First-principles data

With optB88-vdW, we obtain for the Ca₃BN₃ (110) surface (space group P4/mmm) (d_slab = 5.1 Å) (remark: doubtful: it includes the strain energy of another functional's geometry) a surface energy σ of 0.87 J m-2.
With r2SCAN, we obtain for the CaLuPd₂ (211) surface (space group Fm3̄m) a surface energy σ of 1.08 J m-2.